Crystal	Space group	Theory	Result
NbIr7	Fm-3m	r2SCAN	unit cell volume (32 atoms) 464.6 Å³; volume per atom 14.52 Å³
TlAuO2	I-42d	PBEsol	unit cell volume 242.9 Å³; number of formula units Z 4
Ga3AlAs3P	Pm	GFN1-xTB (tight binding)	volume of the unit cell 184.2 Å³; number of formula units Z 1
Zn2TeS	P1	r2SCAN+D3(BJ)	volume of the conventional unit cell 293.1 Å³; number of formula units Z 3; volume per atom 24.43 Å³
Y4BiAsO4	Cmmm	HSE06	volume of the unit cell (Z = 2) 382.9 Å³; volume per atom 19.15 Å³
ZrNbSe2Te2	P3m1	r2SCAN+rVV10	volume of the unit cell (6 atoms) 157.5 Å³
BeHgSi2P4	I-4	HSE06	unit cell volume 299.4 Å³; number of atoms in the cell 16
ZnSnTeO6	P42nm	r2SCAN	conventional cell volume (18 atoms) 205.2 Å³
PbCo(SeO3)2	Pna21	r2SCAN+U	unit cell volume 561.2 Å³; number of formula units Z 4
GaSeCl	Pnnm	PBE	cell volume V (12 atoms) 366.6 Å³
Tl3ClBr2	Immm	LDA	unit cell volume 382.0 Å³; number of atoms in the cell 12; volume per atom 31.83 Å³
Ta3Al2C	P4132	r2SCAN	cell volume V (24 atoms) 351.7 Å³
Ag3BiSe3	R3c	PET-OMat-S+D3(BJ) (machine-learned potential)	volume of the conventional unit cell (hexagonal axes) 970.9 Å³; number of atoms in the cell 42; volume per atom 23.12 Å³
Ru2ZnSi2	P4/mbm	r2SCAN	unit cell volume (10 atoms) 135.4 Å³; volume per atom 13.54 Å³
La2CuSiN4	P4mm	r2SCAN	volume of the unit cell (8 atoms) 103.7 Å³
VWCAs	R3m	PBE	conventional cell volume (hexagonal axes, 12 atoms) 154.9 Å³